First-principles data

r2SCAN predicts that pyrite-type ZnO2 (at 600 K) has a cubic anharmonic force as a percentage of the harmonic force at classical thermal displacements of 26, a percentage of the inverse lifetime of heat-carrying phonons due to four-phonon collisions of 11 and a percent of lattice heat conduction due to interband phonon tunneling of 10.

r2SCAN predicts that SrB2S4 (space group P2_1/c) (at 600 K) has a cubic anharmonic force as a percentage of the harmonic force at classical thermal displacements of 21, a percentage of the inverse lifetime of heat-carrying phonons due to four-phonon collisions of 14 and a percent of lattice heat conduction due to interband phonon tunneling of 30.

r2SCAN+U gives double perovskite FeMn2SbO6 (at 300 K) a cubic anharmonic force as a percentage of the harmonic force at classical thermal displacements of 14, a percentage of the inverse lifetime of heat-carrying phonons due to four-phonon collisions of 23 and a percent of lattice heat conduction due to interband phonon tunneling of 20.

r2SCAN gives GaInMg3O6 (space group R3m) (at 300 K) a cubic anharmonic force as a percentage of the harmonic force at classical thermal displacements of 17, a percentage of the inverse lifetime of heat-carrying phonons due to four-phonon collisions of 9 and a percent of lattice heat conduction due to interband phonon tunneling of 1.